Computed values

Zr2(AsO4)2(SO4) (Cc) | r²SCAN | cell volume V: 1127 Å³ | number of formula units Z: 4
Ba3Ca3Bi2SbH3 (#155) | LDA | cell volume (hexagonal axes): 975.0 Å³ | number of atoms in the cell: 36
RhAg (#221) | MS-PBEl | cell volume V (2 atoms): 31.08 Å³
NaPtPS4 (I4/mcm) | optB88-vdW | conventional cell volume (Z = 4): 658.2 Å³
AgBiSe2 (#156) | MACE-MPA-0 (machine-learned potential) | conventional cell volume: 131.2 Å³ | number of formula units Z: 1 | volume per atom: 32.81 Å³
Cd5Te4S (#160) | r²SCAN | unit-cell volume (hexagonal axes): 993.6 Å³ | number of formula units Z: 3 | volume per atom: 33.12 Å³
Th2RuPt3Si4 (P-4m2) | r²SCAN | conventional cell volume (10 atoms): 176.2 Å³
Ta3Ga (P4/mmm) | PET-OMAD-S (machine-learned potential) | unit cell volume: 67.84 Å³ | number of atoms in the cell: 4
Ir3Rh (#123) | r2SCAN+SOC | unit cell volume: 56.42 Å³ | number of formula units Z: 1
InSn3C3N (#6) | r²SCAN | unit-cell volume (8 atoms): 127.5 Å³ | volume per atom: 15.94 Å³
Co3NiSi8 (#139) | GFN1-xTB (tight binding) | unit-cell volume: 332.9 Å³ | number of atoms in the cell: 24
Ta4FeCo (#97) | r²SCAN | cell volume (12 atoms): 184.5 Å³
InAlTe3 (#194) | PBE | unit cell volume: 324.6 Å³ | number of formula units Z: 2
Ba3IrO5 (Pnnm) | r²SCAN | cell volume V: 600.1 Å³ | number of formula units Z: 4
FePt6Hg (P4/mmm) | PBEsol | unit cell volume: 121.5 Å³ | number of atoms in the cell: 8
Fe13Al (#123) | r²SCAN | conventional cell volume (14 atoms): 166.2 Å³
Rh5CuGa4 (#123) | r²SCAN | unit cell volume (Z = 1): 133.5 Å³ | volume per atom: 13.35 Å³
Hf2Co3Si4 (#14) | r²SCAN | unit cell volume: 234.1 Å³ | number of atoms in the cell: 18
Ba2Pt4Ga3Al (P-4m2) | r²SCAN | unit-cell volume (10 atoms): 210.1 Å³
YVIr2Al (I-4m2) | BEEF-vdW | volume of the unit cell (Z = 2): 181.3 Å³ | volume per atom: 18.13 Å³
YGaTeO6 (#149) | r²SCAN | volume of the unit cell (Z = 1): 110.2 Å³
GeSi7 (#160) | LDA | volume of the unit cell (hexagonal axes, 24 atoms): 486.6 Å³ | volume per atom: 20.27 Å³
Nb4Co3Ni3Cu2 (Pm) | HSE06 | cell volume: 152.9 Å³ | number of atoms in the cell: 12
C10H4Cl2N4Se4 (#14) | rVV10 | unit cell volume (Z = 2): 694.7 Å³ | volume per atom: 14.47 Å³
B5NPAs3 (#44) | PBEsol | unit cell volume: 230.6 Å³ | number of atoms in the cell: 20 | volume per atom: 11.53 Å³
CoNiSi4 (#123) | SevenNet-0 (machine-learned potential) | unit-cell volume: 78.55 Å³ | number of atoms in the cell: 6 | volume per atom: 13.09 Å³
Al3B3N4As2 (#156) | r²SCAN | unit cell volume (Z = 1): 133.6 Å³
TiIn3 (#139) | LDA | cell volume (8 atoms): 157.6 Å³ | volume per atom: 19.70 Å³
Pb2CdI6 (#162) | PET-OMAD-S+D3(BJ) (machine-learned potential) | unit-cell volume: 326.3 Å³ | number of formula units Z: 1
α-NaFeO2-type KBiS2 | PBEsol | unit-cell volume (hexagonal axes, 12 atoms): 318.8 Å³ | volume per atom: 26.57 Å³
Al4B3P7 (#8) | PBE | cell volume (28 atoms): 462.9 Å³ | volume per atom: 16.53 Å³
MgPbGeO4 (#26) | HSE06 | unit cell volume: 179.2 Å³ | number of formula units Z: 2